DFT results

r²SCAN predicts that MgLi2SiTe4 (I-42m) (uniaxial strain ∥ [100]: +1%) has a static dielectric constant κ of 7.7.
HSE gives HfCoZn (Cmcm) (uniaxial strain ∥ [100]: +0.75%) a density of states within about 0.2 eV of the Fermi energy of 0.357 states/eV per atom, a ΔE vs. the undeformed cell of 0.484 meV atom⁻¹ and a uniaxial normal stress (compression negative) of 1.147 GPa.
r²SCAN predicts that TiZr2C2 (Immm) (+1% biaxial strain parallel to (001)) has a computed energy band gap of 0.00 eV.
r2SCAN+rVV10 predicts that Cu2HgSnSe4 (Pmn21) (at 300 K) has a median mean free path Λ of thermal energy carriers of 85 nm, a median speed of heat-carrying phonons of 1.6 km/s and a median phonon scattering time for heat-carrying modes of 42 ps.
r2SCAN+rVV10 predicts that Au(111) bonded to X2 oxyorthosilicate-type Y2SiO5(−111) has an equilibrium interface separation d_eq of 2.23 Å.
HSE gives Sc4CuAuAg6 (I4mm) (remark: doubtful: it includes the strain energy of another functional's geometry) a formation energy of -0.38 eV atom⁻¹.
r²SCAN gives Y2NiPdC (P4/mmm) a real part of the dielectric function at 633 nm of -0.61 and an imaginary part of the dielectric function at 633 nm of 16.
r²SCAN predicts that the (110) SrZrPd2 surface (P4/mmm) (slab thickness = 9.6 Å) has a density of states within about 0.2 eV of the Fermi energy of 0.689 states/eV per atom.
r2SCAN+rVV10 gives Cs4N2Br3 (C2/c) a N-site V_zz of 9.48 ×10²¹ V/m², a η_Q(N) of 0.08, an unsigned quadrupole coupling constant (QCC) of N of 4.69 MHz and a highest-frequency N NQR line of 3.61 MHz.
r²SCAN gives Cs2Ti6O6N3 (P21/c) a shear modulus of 40 GPa and a modulus of elasticity of 110 GPa.
r2SCAN + SOC gives Ge3TeSe2 (P21/m) (remark: The undoped crystal's own electrons and holes change the coefficient by 10 μV/K or more up to 10¹⁸ per cm³ at 300 K, up to 10¹⁹ at 600 K and up to 10²⁰ at 900 K, and the second set's often at heavier doping and lower temperature too. Those values, of which some even have their sign reversed, hang on the gap, and on giving electrons and holes the same relaxation time. r2SCAN usually makes a gap too narrow. HSE06 gives these bands a gap of 0.42 eV) a σ/τ (no doping, third principal direction, T = 300 K) of 0.011 ×10¹⁸ per Ω m s, a σ/τ (no doping, third principal direction, T = 600 K) of 0.22 ×10¹⁸ per Ω m s and a σ/τ (no doping, third principal direction, T = 900 K) of 0.70 ×10¹⁸ per Ω m s.
PBEsol+DMFT predicts that VFe2S4 (Cm) (remark: doubtful: the result may owe much to the strain of another method's geometry) has a highest long-lived on-site d-electron moment in the paramagnetic (PM) phase of 0.443 μB, a max. instantaneous d moment of 1.871 μB and a mass enhancement m*/m of 1.566.